Simulation summary

KHC2O4 [P21/c] / r2SCAN+SOC / r2SCAN gap with SOC 3.36 eV
C9H3BCl4F2N2 [P-1] / r2SCAN+SOC / r2SCAN gap with SOC 1.50 eV
cubic CuPF6 [Fm-3m, no. 225] / r2SCAN+SOC / r2SCAN gap with SOC 1.34 eV
triclinic C14H18N6 [P-1, no. 2] / r2SCAN+SOC / r2SCAN gap with SOC 3.98 eV
trigonal K3ScU2O9 [P-3m1, no. 164] / r2SCAN+SOC / r2SCAN gap with SOC 1.80 eV
tetragonal LaYO2Br2 [P4mm, no. 99] / r2SCAN+SOC / r2SCAN gap with SOC 4.24 eV
TlAg2AlSe4 [I-4] / r2SCAN+SOC / r2SCAN gap with SOC 0.45 eV
MoO(P2O7) [C2/m] / r2SCAN+SOC / r2SCAN gap with SOC 1.71 eV
Sr3H5Br [Cmcm] / r2SCAN+SOC / r2SCAN gap with SOC 2.92 eV
cubic Cs2SCl6 [Fm-3m, no. 225] / r2SCAN+SOC / r2SCAN gap with SOC 2.38 eV
trigonal FrV2SbO8 [P-3, no. 147] / r2SCAN+SOC / r2SCAN gap with SOC 3.27 eV
K2SiCl6 [Fm-3m] / r2SCAN+SOC / r2SCAN gap with SOC 3.42 eV